DFT results

According to r2SCAN + spin-orbit coupling, hole carriers in monoclinic Sn3SrSe4 (Pm, #6) (remark: The undoped crystal's own electrons and holes change the coefficient by 10 μV/K or more up to 10¹⁸ per cm³ at 900 K, and the second set's often at heavier doping and lower temperature too. Those values hang on the gap, and on giving electrons and holes the same relaxation time. r2SCAN usually makes a gap too narrow. HSE06 gives these bands a gap of 0.83 eV) has a Seebeck coefficient S at T = 300 K and doping concentration 1e+18 cm⁻³ of 381 μV K⁻¹, a Seebeck coefficient S at T = 300 K and doping concentration 1e+19 cm⁻³ of 193 μV K⁻¹, a Seebeck coefficient S at T = 300 K and doping concentration 1e+20 cm⁻³ of 51 μV K⁻¹ and a Seebeck coefficient S at T = 300 K and doping concentration 1e+21 cm⁻³ of 34 μV K⁻¹. At the r2SCAN+rVV10 level, monoclinic Bi2TeSI2 (Pm, #6) shows a CB effective mass mn* within the layers of 0.24 mₑ, an electron density-of-states effective mass of 0.41 mₑ, an effective density of states for electrons at T = 300 K of 6.6e+18 per cm³, an energy separation between the two lowest conduction bands of 0.54 eV, a hole eff. mass of 1.5 mₑ and a mh* (∥ layers) of 1.2 mₑ. At the EV93 level, monoclinic Nb2InYO8 (P2, #3) shows a calculated band gap Eg of 3.5 eV. According to r²SCAN, orthorhombic Al3P2Sb (Imm2, #44) has a formation energy per atom of -0.5 eV per atom. At the HSE06 level, kesterite SnZnCu2S4 (8 GPa) shows a cell parameter a of 5.282 angstrom, a lattice parameter c of 10.57 angstrom, a density ρ of 4.950 g/cm^3, an average nearest-neighbor distance of 2.269 angstrom, a d_min(S–first shell) of 2.249 angstrom and a distance from sulfur to the furthest atom in its first coordination sphere of 2.371 angstrom. In experiments on SnZnCu2S4 (I-4) at ambient pressure, a = 5.455, c = 10.88 Å (single crystal, X-ray diffraction). In experiments on SnZnCu2S4 (kesterite, I-4) at ambient pressure, the density is 4.564 g/cm³ (300 K, X-ray). According to r2SCAN+U, SrMnF5 (C2/c) has a Mn–F nearest-neighbor distance of 1.83 angstrom and a Sr–F nearest-neighbor distance of 2.42 angstrom. According to spin-polarised G₀W₀@r2SCAN, rhombohedral V2Ga2S5 (R3m, #160) (start: r²SCAN) has an energy of the lowest unoccupied d state above the CBM (G0W0 from r2SCAN) of 1.26 eV. At the r²SCAN level, NbVP (Pnma) shows a plasma frequency of 4.2 eV, a square root of the mean-square Fermi velocity of 0.40 ×10⁶ m/s, a sum of the spin-up and spin-down DOS at the Fermi energy of 0.59 per eV per atom, an electron-phonon coupling strength of 0.57, a transport electron-phonon coupling constant of 0.59 and a median phonon energy weighted by α_tr²F(ω)/ω of 21 meV. At the r2SCAN+U level, trigonal V2MnTl3F9 (P-3m1, #164) shows a formation energy per atom of -2.6 eV per atom. At the TASK level, triclinic C10H34N4Na2O22P4 (P-1, #2) shows a calculated smallest valence-to-conduction band gap at the same k-point of 5.190 eV. At the r²SCAN level, orthorhombic MoMn2O6 (Pbcn, #60) shows a calculated band gap Eg of 0.0 eV. At the r²SCAN level, tetragonal PtRuY2 (P4/mmm, #123) shows a shear modulus G of 53.0 GPa, an elastic modulus (E) of 139 GPa, a Poisson's coefficient ν of 0.31, a density ρ of 9.72 g/cm^3, a modulus of hydrostatic compression of 122 GPa and a universal anisotropic index of 0.17.